First-principles data

At the HSE06 level, tetragonal Ga1 Sc2 Si2 [P4/mbm] shows a conventional cell volume (10 atoms) of 172.8 Å³ and a volume per atom of 17.28 Å³.